Computed values

RbCuS [Cmcm] | MS-PBEl | cell volume 428.8 Å³ | number of atoms in the cell 12
GeMoO5 [Pmn21] | PET-OMat-S (machine-learned potential) | volume of the unit cell (14 atoms) 177.3 Å³
LiV2MoRh4Sb4 [P-42m] | DFT (r2SCAN) | unit cell volume 223.6 Å³ | number of atoms in the cell 12 | volume per atom 18.63 Å³
TiTaRuCu [F-43m] | DFT-PBE | unit cell volume (Z = 4) 243.5 Å³
Ti3WAlCo [Amm2] | DFT (r2SCAN) | conventional cell volume (24 atoms) 367.2 Å³ | volume per atom 15.30 Å³
Mo3Sb [Pm-3n] | r2SCAN+rVV10 | unit cell volume (8 atoms) 130.9 Å³
B2Al5As4Bi3 [R3m] | SCAN+rVV10 | unit cell volume (hexagonal axes) 986.4 Å³ | number of atoms in the cell 42 | volume per atom 23.48 Å³
CsLuScF7 [Amm2] | DFT (r2SCAN) | conventional cell volume (Z = 2) 317.3 Å³
SrAg2SnGe [Imm2] | HISS | unit cell volume 233.7 Å³ | number of atoms in the cell 10 | volume per atom 23.37 Å³
CePt2In2 [P21/m] | r2SCAN+rVV10 | unit-cell volume 415.6 Å³ | number of atoms in the cell 20 | volume per atom 20.78 Å³
PrThAsSe [R3m] | r2SCAN+rVV10 | unit-cell volume (hexagonal axes) 324.2 Å³ | number of atoms in the cell 12
orthorhombic BaI2 [Pnma] | DFT-PBEsol | unit-cell volume (Z = 4) 484.0 Å³ | volume per atom 40.33 Å³